Computed values

Task: estimate the r2SCAN+rVV10 result for Ti22.9Ta8.9O68.2 glass (remark: a learned potential made the glass).
Answer: electronic dielectric constant 5.30 and total static dielectric constant 27.9

Q: What does r2SCAN+rVV10 give for 91SiO2-9TiO2 glass (mol%) (remark: a learned potential made the glass)?
A: The electronic dielectric constant is 2.32 and the total static dielectric constant is 4.33.

Q: What does r2SCAN+rVV10 give for Si26.4Al8.3O65.3 glass (remark: a learned potential made the glass; the cells have voids)?
A: The electronic dielectric constant is 2.18 and the total static dielectric constant is 4.21.

Task: estimate the r2SCAN+rVV10 result for amorphous In74Al13Hf13 oxide (remark: a learned potential made the glass).
Answer: electronic dielectric constant 4.16 and total static dielectric constant 15.7

Q: What does r2SCAN+rVV10 give for Ta22Ge7.7O70.3 glass (remark: a learned potential made the glass)?
A: The electronic dielectric constant is 3.97 and the total static dielectric constant is 15.2.

Q: What does r2SCAN+rVV10 give for Sn14.8In10.4Al9.3Ga2.6O63 glass (remark: a learned potential made the glass)?
A: The electronic dielectric constant is 3.93 and the total static dielectric constant is 12.9.

Task: estimate the r2SCAN+rVV10 result for Ti20.3Ba19.5O60.2 glass (remark: a learned potential made the glass).
Answer: electronic dielectric constant 3.79 and total static dielectric constant 15.6

Q: What does r2SCAN+rVV10 give for amorphous Al68Hf19Si13 oxide (remark: a learned potential made the glass)?
A: The electronic dielectric constant is 3.00 and the total static dielectric constant is 9.15.

Task: estimate the r2SCAN+rVV10 result for Si29.9B4.1O66 glass (remark: a learned potential made the glass; the cells have voids).
Answer: electronic dielectric constant 2.09 and total static dielectric constant 3.59

Q: What does r2SCAN+rVV10 give for Si14.5Al13.4B9.3O62.9 glass (remark: a learned potential made the glass; the cells have voids)?
A: The electronic dielectric constant is 2.30 and the total static dielectric constant is 4.88.

Q: What does r2SCAN+rVV10 give for amorphous In57Ga33Si10 oxide (remark: a learned potential made the glass)?
A: The electronic dielectric constant is 3.92 and the total static dielectric constant is 13.8.

Q: What does r2SCAN+rVV10 give for Zr21.4Bi14.3O64.3 glass (remark: a learned potential made the glass)?
A: The electronic dielectric constant is 5.01 and the total static dielectric constant is 27.2.

Task: estimate the r2SCAN+rVV10 result for amorphous As30Si24Te26Se20 (remark: a learned potential made the glass).
Answer: electronic dielectric constant 8.88 and total static dielectric constant 11.7

Q: What does r2SCAN+rVV10 give for Al21Y12Si5.8O61.2 glass (remark: a learned potential made the glass)?
A: The electronic dielectric constant is 3.06 and the total static dielectric constant is 10.4.

Task: estimate the r2SCAN+rVV10 result for amorphous Hf57Sc43 oxide (remark: a learned potential made the glass).
Answer: electronic dielectric constant 4.43 and total static dielectric constant 20.9